Computed values

Formula  Space group  Case  Functional  DD-RSH-CAM donor transition level below the conduction band minimum [eV]  Acceptor charge transition level (CTL) of the defect above EV in DD-RSH-CAM [eV]  Deepest defect level from the nearest band edge (DD-RSH-CAM) [eV]
NH4Cd2F5  Pnma, no. 62  fluorine vacancy  the study of a defect in DD-RSH-CAM (with r2SCAN's lattice and size correction)  1.38  8.03  1.38